[r2SCAN+D4] RhTeCl (space group P6_3mc): calculated density = 6.30 g/cc
[r2SCAN+rVV10] NaYPo2 (space group I4_1/amd): V/N = 32.9 Å³/atom
[optB88-vdW] 2H-stannic sulfide, sheet, 1 layer: E_vac − E_VBM = 7.28 eV [experiment: SnS2 (P-3m1): surface ionisation energy 6.44 eV (single crystal, 300 K, slight surface contamination, possible band bending, XPS)]
[r2SCAN] sudburyite (PdSb) (space group P63/mmc), (10-10) surface: E_surf = 0.74 J/m2